According to r2SCAN+rVV10, RePdP₂ (No. 11) has a magnetic moment of 0.00 μB per formula unit.